Computed values

r2SCAN+rVV10 shifted to the HSE06 gap predicts that RbNa3Au2Sb2 in Pm has a theoretical energy difference ΔE (absorption onset minus band gap) of 0.45 eV, a direct-transition absorption onset at α = 10 × 10⁴ cm⁻¹ of 1.50 eV and a photovoltaic efficiency limit of a 0.5 μm film from direct optical transitions of 17.4 %.
r2SCAN+U shifted to the HSE06 gap gives Zn3CoO4 in Pmn2_1, no. 31 a theoretical energy difference ΔE (absorption onset minus band gap) of 0.21 eV, a direct-transition absorption onset at α = 10 × 10⁴ cm⁻¹ of 3.62 eV, a 589 nm absorption coefficient due to k-conserving transitions of 0.00 per μm and a photovoltaic efficiency limit of a 0.5 μm film from direct optical transitions of 13.9 %.
r2SCAN shifted to the HSE06 gap predicts that Am3NbO6 in P2_1/c, no. 14 has a theoretical energy difference ΔE (absorption onset minus band gap) of 0.02 eV, a direct-transition absorption onset at α = 10 × 10⁴ cm⁻¹ of 1.07 eV, a 589 nm absorption coefficient due to k-conserving transitions of 26 per μm and a photovoltaic efficiency limit of a 0.5 μm film from direct optical transitions of 31.1 %.
r2SCAN shifted to the HSE06 gap gives AgB2S4O16 in P-1 a theoretical energy difference ΔE (absorption onset minus band gap) of 0.21 eV, a direct-transition absorption onset at α = 10 × 10⁴ cm⁻¹ of 3.09 eV, a 589 nm absorption coefficient due to k-conserving transitions of 0.00 per μm and a photovoltaic efficiency limit of a 0.5 μm film from direct optical transitions of 9.0 %.
r2SCAN+rVV10 shifted to the HSE06 gap gives Rb3Sc3TiSe8 in R-3m, no. 166 a theoretical energy difference ΔE (absorption onset minus band gap) of 0.07 eV, a direct-transition absorption onset at α = 10 × 10⁴ cm⁻¹ of 2.34 eV, a 589 nm absorption coefficient due to k-conserving transitions of 6.4 per μm and a photovoltaic efficiency limit of a 0.5 μm film from direct optical transitions of 30.0 %.
r2SCAN shifted to the HSE06 gap gives LaBiCu2O2Te2 in P4mm, no. 99 a theoretical energy difference ΔE (absorption onset minus band gap) of 0.08 eV, a direct-transition absorption onset at α = 10 × 10⁴ cm⁻¹ of 1.90 eV, a 589 nm absorption coefficient due to k-conserving transitions of 14 per μm and a photovoltaic efficiency limit of a 0.5 μm film from direct optical transitions of 20.4 %.
r2SCAN+U shifted to the HSE06 gap predicts that Ag2CuMnO4 in P2/m, no. 10 has a theoretical energy difference ΔE (absorption onset minus band gap) of 0.51 eV, a direct-transition absorption onset at α = 10 × 10⁴ cm⁻¹ of 2.94 eV, a 589 nm absorption coefficient due to k-conserving transitions of 0.13 per μm and a photovoltaic efficiency limit of a 0.5 μm film from direct optical transitions of 14.6 %.
r2SCAN+U shifted to the HSE06 gap gives CsCoRhF6 in Imma, no. 74 a theoretical energy difference ΔE (absorption onset minus band gap) of 0.40 eV, a direct-transition absorption onset at α = 10 × 10⁴ cm⁻¹ of 3.46 eV, a 589 nm absorption coefficient due to k-conserving transitions of 0.00 per μm and a photovoltaic efficiency limit of a 0.5 μm film from direct optical transitions of 4.9 %.
r2SCAN+U shifted to the HSE06 gap predicts that Sr4V4O11 in Pm, no. 6 has a theoretical energy difference ΔE (absorption onset minus band gap) of 0.08 eV, a direct-transition absorption onset at α = 10 × 10⁴ cm⁻¹ of 1.86 eV, a 589 nm absorption coefficient due to k-conserving transitions of 30 per μm and a photovoltaic efficiency limit of a 0.5 μm film from direct optical transitions of 28.0 %.